DFT results

| crystal | space group | case | theory | Sommerfeld coefficient γ [mJ/(mol K²)] |
|---|---|---|---|---|
| orthorhombic Al2Ag3Ni2Cu | Pmm2 | - | PBEsol+DMFT | 11.416 |
| Co2Al2Si | P-3m1 | -1% uniaxial strain along [0001] | PBEsol+DMFT | 8.975 |
| Sc3CoIn2 | P4/mmm | -1.2% biaxial strain in the (110) plane | PBEsol+DMFT | 15.396 |
| MnP-type VS | - | +0.75% shear deformation between [001] and [100] | PBEsol+DMFT | 7.016 |